First-principles data

| crystal | space group | method | net moment per formula unit [μB] |
|---|---|---|---|
| Cl2Hf2N | P-3m1 | PBEsol | 0.00 |
| Y4Ag2Sb | I-42d | r2SCAN+rVV10 | 0.00 |
| Co2Ge2PdPt | Amm2 | HSE06 | 0.00 |
| O9Ta3Y | P21/m | MS2 | 0.00 |